Calculated properties

r2SCAN run on monoclinic RbKMn2F8 (rubidium potassium manganese fluoride) in No. 12 (remark: another spin order may be lower) finished: total magnetic moment = 4.00 μB/formula unit
r2SCAN run on triclinic Ag7MnTiV7O8F32 in No. 1 (remark: the magnetic order is undecided) finished: total magnetic moment = 5.00 μB/formula unit
r2SCAN+rVV10 run on trigonal Ag3Ga2P3 (silver gallium phosphide) in No. 143 finished: total magnetic moment = 0.00 μB/formula unit
r2SCAN run on orthorhombic CaCO3 in No. 63 finished: total magnetic moment = 0.00 μB/formula unit
r2SCAN+U run on monoclinic BaFeO2 (barium iron oxide) in No. 15 (remark: the magnetic order is undecided) finished: total magnetic moment = 1.33 μB/formula unit
LDA run on TaMnAl2 in P4/mmm (remark: another spin order may be lower) finished: total magnetic moment = 1.78 μB/formula unit
r2SCAN+rVV10 run on triclinic GeH3AsO6 in No. 1 finished: total magnetic moment = 0.00 μB/formula unit
r2SCAN run on rhombohedral KPtO3 (potassium platinum oxide) in No. 148 finished: total magnetic moment = 1.0 μB/formula unit
r2SCAN run on LiNbO3-type FeGaO3 in R3c finished: total magnetic moment = 0.00 μB/formula unit
r2SCAN run on orthorhombic BaLaYSiO3N2 in No. 69 finished: total magnetic moment = 0.00 μB/formula unit
r2SCAN run on Ti3GeN in Cmcm finished: total magnetic moment = 0.00 μB/formula unit
r2SCAN run on tetragonal TbZrSb (terbium zirconium antimonide) in No. 139 (remark: 4f moments left out; the magnetic order is undecided) finished: total magnetic moment = 0.17 μB/formula unit
PBE run on tetragonal K2Cu2TiS4 (potassium copper titanium sulfide) in No. 132 finished: total magnetic moment = 0.00 μB/formula unit
r2SCAN+rVV10 run on orthorhombic Cu2NiWS5 (copper nickel tungsten sulfide) in No. 72 finished: total magnetic moment = 0.00 μB/formula unit
PBEsol+SOC run on cubic Fe4Al3Ge (iron aluminum germanide) in No. 229 (remark: another spin order may be lower) finished: total magnetic moment = 1.65 μB/formula unit
r2SCAN run on orthorhombic Gd-Ni-Sn compound Gd6Ni2Sn in No. 71 finished: total magnetic moment = 0.00 μB/formula unit